With r2SCAN+rVV10, we obtain for K2Y4Cu4Se9 in C2/m, No. 12 a unit-cell volume (38 atoms) of 891.9 Å³.

With r2SCAN, we obtain for HgSnAsSb in I2_12_12_1, No. 24 (remark: doubtful: two programs disagree under PBEsol) a volume of the unit cell (Z = 4) of 506.9 Å³.

With r2SCAN+D4+SOC, we obtain for AgZn2Ga in P4/mmm a conventional cell volume of 61.82 Å³ and a number of formula units Z of 1.

Calculations on hexagonal tantalum heminitride in P-31m, No. 162 with r2SCAN yield a unit cell volume (9 atoms) of 119.5 Å³.

Calculations on Ta3Cr in Fm-3m, No. 225 with PET-OMat-S (machine-learned potential) yield a volume of the unit cell of 266.0 Å³, a number of atoms in the cell of 16 and a volume per atom of 16.63 Å³.

With LDA, we obtain for B2 ScPt in Pm-3m a conventional cell volume of 33.58 Å³, a number of atoms in the cell of 2 and a volume per atom of 16.79 Å³.

Calculations on NiTi2 in Fm-3m with MACE-MPA-0 (machine-learned potential) yield a volume of the conventional unit cell of 194.7 Å³, a number of atoms in the cell of 12 and a volume per atom of 16.22 Å³.

With PBEsol, we obtain for Ca7PbO4Po4 in I-42m, No. 121 a cell volume of 764.1 Å³ and a number of atoms in the cell of 32.

Calculations on Ba2Cu2Se3 in P1, No. 1 with r2SCAN yield a cell volume V (14 atoms) of 415.5 Å³.

Calculations on Tl3VO4 in Imm2 with HSE06 yield a conventional cell volume (Z = 2) of 330.8 Å³ and a volume per atom of 20.68 Å³.

Calculations on Ti5VC3 in C2/m, No. 12 with r2SCAN yield a unit cell volume (Z = 4) of 460.1 Å³.

Calculations on rutile tantalum(IV) oxide in P4_2/mnm, No. 136 with PET-OMat-S (machine-learned potential) yield a volume of the unit cell of 71.70 Å³ and a number of atoms in the cell of 6.